Compound	Space group	System	Functional	Remark	Result
AsPSr$_2$Zn	#36	at 300 K	r2SCAN+rVV10	-	phononic part of the thermal conductivity 1.7 W/m·K; phonon thermal conductivity of the isotopically pure crystal 1.7 W/m·K; κ$_{lat}$ (grain size 100 nm) 1.3 W/m·K; phonon thermal diffusivity 1.1 mm²/s; C$_V$ 1.52 MJ/(m³ K); heat-capacity-weighted anharmonic phonon linewidth as a percentage of frequency 2.8
Cr$_4$FeMgO$_8$	#8	at 300 K	r2SCAN+U	-	lattice thermal conductivity (κ$_l$) along [100] 22 W/m·K; lattice thermal conductivity along the b axis 22 W/m·K; lattice part of the thermal conductivity along c 23 W/m·K
Sc$_2$Se$_3$ (scandium sesquiselenide)	#71	at 600 K	r2SCAN meta-GGA	-	lattice thermal conductivity (κ$_l$) along [100] 4.4 W/m·K; lattice thermal conductivity along the b axis 3.8 W/m·K; lattice part of the thermal conductivity along c 2.3 W/m·K
Gd5Y3O12	I212121	at 600 K	r2SCAN meta-GGA	-	phononic part of the thermal conductivity 4.8 W/m·K; phonon thermal conductivity of the isotopically pure crystal 4.8 W/m·K; κ$_{lat}$ (grain size 100 nm) 3.1 W/m·K; phonon thermal diffusivity 1.9 mm²/s; C$_V$ 2.55 MJ/(m³ K); heat-capacity-weighted anharmonic phonon linewidth as a percentage of frequency 3.3
LaVO4	P21/c	at 600 K	r2SCAN meta-GGA	-	phononic part of the thermal conductivity 1.5 W/m·K; phonon thermal conductivity of the isotopically pure crystal 1.5 W/m·K; κ$_{lat}$ (grain size 100 nm) 1.4 W/m·K; phonon thermal diffusivity 0.54 mm²/s; C$_V$ 2.72 MJ/(m³ K); heat-capacity-weighted anharmonic phonon linewidth as a percentage of frequency 6.2
BaCl$_6$Na$_4$	#63	at 300 K	r2SCAN+rVV10	-	lattice thermal conductivity (κ$_l$) along [100] 1.7 W/m·K; lattice thermal conductivity along the b axis 0.95 W/m·K; lattice part of the thermal conductivity along c 1.0 W/m·K
NiCoP$_4$O$_{12}$ (cobalt nickel cyclotetraphosphate)	#15	at 300 K	r2SCAN+U	-	phononic part of the thermal conductivity 1.9 W/m·K; phonon thermal conductivity of the isotopically pure crystal 1.9 W/m·K; κ$_{lat}$ (grain size 100 nm) 1.6 W/m·K; phonon thermal diffusivity 0.84 mm²/s; C$_V$ 2.24 MJ/(m³ K)
Ca$_2$Sb	#139	at 300 K	r2SCAN+rVV10	-	lattice thermal conductivity (κ$_l$) along [100] 4.2 W/m·K; lattice thermal conductivity along the b axis 4.2 W/m·K; lattice part of the thermal conductivity along c 3.1 W/m·K
ordered Sr$_3$SbAs$_{0.5}$P$_{0.5}$	#14	at 300 K	r2SCAN+rVV10	-	phononic part of the thermal conductivity 0.68 W/m·K; phonon thermal conductivity of the isotopically pure crystal 0.68 W/m·K; κ$_{lat}$ (grain size 100 nm) 0.61 W/m·K; phonon thermal diffusivity 0.62 mm²/s; C$_V$ 1.09 MJ/(m³ K); heat-capacity-weighted anharmonic phonon linewidth as a percentage of frequency 3.6
trirutile Cr$_2$O$_6$Te	-	at 300 K	r2SCAN+U	-	phononic part of the thermal conductivity 43 W/m·K; phonon thermal conductivity of the isotopically pure crystal 44 W/m·K; κ$_{lat}$ (grain size 100 nm) 19 W/m·K; phonon thermal diffusivity 15 mm²/s; C$_V$ 2.77 MJ/(m³ K); heat-capacity-weighted anharmonic phonon linewidth as a percentage of frequency 0.53
Ge2Se3	R-3m	at 300 K	r2SCAN+rVV10	metallic, and in good metals electrons carry most of the heat; the lattice part leaves out scattering by electrons, so may be too high	lattice thermal conductivity (κ$_l$) along [100] 3.9 W/m·K; lattice thermal conductivity along the b axis 3.9 W/m·K; lattice part of the thermal conductivity along c 0.79 W/m·K
CaNiO$_6$Ru	#5	at 300 K	r2SCAN+U	-	phononic part of the thermal conductivity 5.0 W/m·K; phonon thermal conductivity of the isotopically pure crystal 5.0 W/m·K; κ$_{lat}$ (grain size 100 nm) 3.8 W/m·K; phonon thermal diffusivity 1.9 mm²/s; C$_V$ 2.60 MJ/(m³ K); heat-capacity-weighted anharmonic phonon linewidth as a percentage of frequency 2.1
AuP	#74	at 300 K	r2SCAN meta-GGA	-	phononic part of the thermal conductivity 15 W/m·K; phonon thermal conductivity of the isotopically pure crystal 15 W/m·K; κ$_{lat}$ (grain size 100 nm) 7.9 W/m·K; phonon thermal diffusivity 9.2 mm²/s; C$_V$ 1.59 MJ/(m³ K); heat-capacity-weighted anharmonic phonon linewidth as a percentage of frequency 1.3
GdOBr (gadolinium oxide bromide)	#129	at 300 K	r2SCAN+rVV10	-	phononic part of the thermal conductivity 6.8 W/m·K; phonon thermal conductivity of the isotopically pure crystal 6.9 W/m·K; κ$_{lat}$ (grain size 100 nm) 5.3 W/m·K; phonon thermal diffusivity 3.8 mm²/s; C$_V$ 1.79 MJ/(m³ K); heat-capacity-weighted anharmonic phonon linewidth as a percentage of frequency 1.4
La$_4$O$_4$S$_3$	#38	at 300 K	r2SCAN meta-GGA	-	phononic part of the thermal conductivity 5.8 W/m·K; phonon thermal conductivity of the isotopically pure crystal 5.9 W/m·K; κ$_{lat}$ (grain size 100 nm) 3.8 W/m·K; phonon thermal diffusivity 3.2 mm²/s; C$_V$ 1.81 MJ/(m³ K); heat-capacity-weighted anharmonic phonon linewidth as a percentage of frequency 1.7
BaO$_8$P$_2$V	#12	at 300 K	r2SCAN+U	-	phononic part of the thermal conductivity 2.5 W/m·K; phonon thermal conductivity of the isotopically pure crystal 2.5 W/m·K; κ$_{lat}$ (grain size 100 nm) 2.2 W/m·K; phonon thermal diffusivity 1.2 mm²/s; C$_V$ 2.03 MJ/(m³ K); heat-capacity-weighted anharmonic phonon linewidth as a percentage of frequency 3.4